Tl2BaO2 (R-3m) | BSE on r²SCAN | linear dichroism in O K-edge XAS 1.29 Mb | energy of the first O K-edge peak below the conduction band minimum (BSE) 0.0 eV
BiAsO4 (P21/c) | BSE on r²SCAN | linear dichroism in O K-edge XAS 1.84 Mb | energy of the first O K-edge peak below the conduction band minimum (BSE) 0.1 eV
MgAl3NOF12 (No. 1) | BSE on r²SCAN | linear dichroism in O K-edge XAS 14.82 Mb | energy of the first O K-edge peak below the conduction band minimum (BSE) 7.6 eV